Computed values

the Pt₅Se₄ (001)/Ru (0001) interface was studied in r2SCAN+rVV10, where its work of separation per unit area equals 2.52 J m-2, its minimum atom–atom distance between film and substrate equals 2.45 Å and its contact potential difference Φ(Pt₅Se₄) − Φ(Ru) equals 0.262 eV.
Within r2SCAN+rVV10, the WN (10-10)/RhTe (10-10) interface is found to have a work of separation per unit area of 0.53 J m-2, a minimum atom–atom distance between film and substrate of 3.01 Å and a contact potential difference Φ(WN) − Φ(RhTe) of 0.48 eV.
the BaTe₃ (001)/CaGeN₂ (001) interface was studied in r2SCAN+rVV10, where its work of separation per unit area equals 1.19 J m-2, its minimum atom–atom distance between film and substrate equals 2.08 Å and its interfacial dipole equals 0.91 eV.
Pm-3m HfRu(110) on R3m MoS2(0001) was studied in r2SCAN+rVV10 (remark: this method failed a lab check: work of separation), where its work of separation per unit area equals 1.57 J m-2.
the Ta₂C (0001)/MoSi₂ (001) interface was studied in r2SCAN+rVV10, where its work of separation per unit area equals 4.88 J m-2, its minimum atom–atom distance between film and substrate equals 2.40 Å and its contact potential difference Φ(Ta₂C) − Φ(MoSi₂) equals 0.47 eV.
Within r2SCAN+rVV10, the Cs₂S₃ (010)/perovskite CaSnO₃ (010) interface is found to have a work of separation per unit area of 0.815 J m-2, a minimum atom–atom distance between film and substrate of 2.67 Å and an interfacial dipole of -2.76 eV.
Im-3m Li(110) on R-3m LiPb(01-12) was studied in r2SCAN+rVV10, where its work of separation per unit area equals 1.31 J m-2, its minimum atom–atom distance between film and substrate equals 2.86 Å and its contact potential difference Φ(Li) − Φ(LiPb) equals -0.585 eV.
Within r2SCAN+rVV10, the Cu (110)/AlN (11-20) interface (remark: this method failed a lab check: work of separation) is found to have a work of separation per unit area of 1.81 J m-2.
Im-3m Li(110) on Pm-3m HoTl(110) was studied in r2SCAN+rVV10, where its work of separation per unit area equals 1.37 J m-2, its minimum atom–atom distance between film and substrate equals 2.77 Å and its contact potential difference Φ(Li) − Φ(HoTl) equals -0.616 eV.
the PtGe (001)/Ir₂P (100) interface was studied in r2SCAN+rVV10, where its work of separation per unit area equals 3.45 J m-2, its minimum atom–atom distance between film and substrate equals 2.39 Å and its contact potential difference Φ(PtGe) − Φ(Ir₂P) equals -0.36 eV.
the Ba₂HfS₄ (110)/CuGaSe₂ (101) interface was studied in r2SCAN+rVV10, where its work of separation per unit area equals 0.645 J m-2, its minimum atom–atom distance between film and substrate equals 2.19 Å and its interfacial dipole equals -0.0184 eV.
Within r2SCAN+rVV10, the NdAlO₃ (10-14)/rhombohedral LaAlO₃ (11-20) interface is found to have a work of separation per unit area of 3.65 J m-2, a minimum atom–atom distance between film and substrate of 1.89 Å and an interfacial dipole of 0.429 eV.
the Cu₂ZnGeSe₄ (103)/CuGaSe₂ (103) interface, lattice match 2 was studied in r2SCAN+rVV10, where its work of separation per unit area equals 1.36 J m-2, its minimum atom–atom distance between film and substrate equals 2.36 Å and its interfacial dipole equals -0.515 eV.
Within r2SCAN+rVV10, the RuO₂ (100)/Bi₄Te₃ (10-14) interface (remark: this method failed a lab check: work of separation) is found to have a work of separation per unit area of 1.17 J m-2.
the AgInO₂ (01-12)/tetragonal GeO₂ (100) interface was studied in r2SCAN+rVV10, where its work of separation per unit area equals 0.815 J m-2, its minimum atom–atom distance between film and substrate equals 1.84 Å and its interfacial dipole equals -1.56 eV.
the CsICl₂ (11-20)/HfSiO₄ (101) interface was studied in r2SCAN+rVV10, where its work of separation per unit area equals 0.69 J m-2, its minimum atom–atom distance between film and substrate equals 2.62 Å and its interfacial dipole equals -0.44 eV.
Within r2SCAN+rVV10, the CaF₂ (111)/Cd₂GeAs₄ (100) interface is found to have a work of separation per unit area of 0.281 J m-2, a minimum atom–atom distance between film and substrate of 2.91 Å and an interfacial dipole of -0.156 eV.
the NbO₂ (101)/Si (111) interface was studied in r2SCAN+rVV10, where its work of separation per unit area equals 2.31 J m-2, its minimum atom–atom distance between film and substrate equals 1.69 Å and its interfacial dipole equals -1.14 eV.
the TaO₂ (110)/hexagonal CdS (11-20) interface, lattice match 2 was studied in r2SCAN+rVV10 (remark: this method failed a lab check: work of separation), where its work of separation per unit area equals 0.731 J m-2.
R-3m Sr3P2O8(0001) on P4/nmm SmSF(001) was studied in r2SCAN+rVV10, where its work of separation per unit area equals 0.315 J m-2, its minimum atom–atom distance between film and substrate equals 3.17 Å and its interfacial dipole equals -0.735 eV.
Within r2SCAN+rVV10, Pnma BaI2(100) on P63mc MgTe(11-20) is found to have a work of separation per unit area of 0.573 J m-2, a minimum atom–atom distance between film and substrate of 2.79 Å and an interfacial dipole of -0.235 eV.
Within r2SCAN+rVV10, the LiPb (10-11)/As₂Te₃ (201) interface (remark: this method failed a lab check: work of separation) is found to have a work of separation per unit area of 0.82 J m-2.
the Hf (0001)/NbRh₃ (111) interface was studied in r2SCAN+rVV10, where its work of separation per unit area equals 5.19 J m-2, its minimum atom–atom distance between film and substrate equals 2.55 Å and its contact potential difference Φ(Hf) − Φ(NbRh₃) equals -0.402 eV.
the Ta₂C (0001)/Sb (0001) interface was studied in r2SCAN+rVV10, where its work of separation per unit area equals 2.01 J m-2, its minimum atom–atom distance between film and substrate equals 2.70 Å and its contact potential difference Φ(Ta₂C) − Φ(Sb) equals 0.792 eV.
the CuAl₂ (110)/AlGaN₂ (100) [wurtzite (11-20)] interface was studied in r2SCAN+rVV10 (remark: this method failed a lab check: work of separation), where its work of separation per unit area equals 2.26 J m-2.
Within r2SCAN+rVV10, the Mo (111)/Bi₂Te₃ (0001) interface (remark: this method failed a lab check: work of separation) is found to have a work of separation per unit area of 2.09 J m-2.
Within r2SCAN+rVV10, the WC (10-10)/AlB2-type YSi₂ (10-10) interface, lattice match 3 is found to have a work of separation per unit area of 3.56 J m-2, a minimum atom–atom distance between film and substrate of 1.91 Å and a contact potential difference Φ(WC) − Φ(YSi₂) of 0.991 eV.
Within r2SCAN+rVV10, the CaPtO₃ (011)/CuAlTe₂ (001) interface is found to have a work of separation per unit area of 1.98 J m-2, a minimum atom–atom distance between film and substrate of 1.78 Å and an interfacial dipole of 0.974 eV.
the NaScO₂ (10-14)/SnO₂ (100) interface, lattice match 3 was studied in r2SCAN+rVV10, where its work of separation per unit area equals 1.18 J m-2, its minimum atom–atom distance between film and substrate equals 2.05 Å and its interfacial dipole equals -2.03 eV.
Within r2SCAN+rVV10, Zn(0001) on HfSiO4(100) (zircon structure) (remark: this method failed a lab check: a work of adhesion's change between two substrates) is found to have an interface separation energy of 0.53 J m-2, an interfacial work of adhesion (bounded above by 2γ of the metal) of 0.53 J m-2 and an angle of contact of 95 degrees.
Within r2SCAN+rVV10, the KF (100)/Ba₃GeO (010) interface is found to have a work of separation per unit area of 0.432 J m-2, a minimum atom–atom distance between film and substrate of 2.60 Å and an interfacial dipole of -1.06 eV.
the RbHoS₂ (0001)/Ta₃N₅ (001) interface was studied in r2SCAN+rVV10, where its work of separation per unit area equals 0.256 J m-2, its minimum atom–atom distance between film and substrate equals 3.28 Å and its interfacial dipole equals -1.69 eV.